Simulation summary

Formula, Method, Remark, Result
PbSb₂O₆(101̄1) deposited on In₂Se₃(101̄0), r²SCAN+rVV10, -, work of separation 0.75 J/m²; shortest distance across 2.09 Å; interface dipole -0.09 eV
CaMnO₃(100) deposited on Sr₃BiN(110), r²SCAN+rVV10, -, work of separation 1.78 J/m²; shortest distance across 2.40 Å; interface dipole 3.61 eV
Co₂Si(001) deposited on GaBO₃(101̄4), r²SCAN+rVV10, this method failed a lab check: work of separation, work of separation 1.03 J/m²
TiN(100) deposited on Rb₂S₅(001), r²SCAN+rVV10, this method failed a lab check: work of separation, work of separation 1.14 J/m²